copper nickel selenide Cu₂Ni₃Se₈ (C2/m) by r²SCAN => cell volume V 482.0 Å³, number of atoms in the cell 26